Calculated properties

Calculations on Sr₄MgSi₂N₆ (space group Fddd) (600 K) with r2SCAN yield a frequency ω at which the normalized cumulative κ_L reaches 50% of 108 cm⁻¹ and a frequency ω at which the normalized cumulative κ_L reaches 90% of 386 cm⁻¹.
Calculations on Cs2PbSi (space group I41/a) (temperature: 300) with r2SCAN yield a lattice contribution to the thermal conductivity at 300 K, maximized over direction (Boltzmann equation, r2SCAN functional) of 0.23 W m-1 K-1, an average LTC at 300 K excluding isotope scattering, from r2SCAN Boltzmann transport calculations of 0.22 W m-1 K-1, a r2SCAN BTE 4ph share of heat-carrying phonon scattering at T = 300 K of 8.8 %, a phonon mean-free-path at a normalised accumulated thermal conductivity of 0.5 at 300 K (Peierls–Boltzmann equation, r²SCAN) of 17.4 nm, a r2SCAN-BTE κ_l ∥ a at 300 K of 0.23 W m-1 K-1 and a κ_ph(300 K) parallel to b from the Peierls–Boltzmann equation at the r²SCAN level of 0.23 W m-1 K-1.